Simulation summary

formula	space group	method	formation energy from the elements [eV atom⁻¹]
PdSe2	P63/mmc	optPBE-vdW	-0.02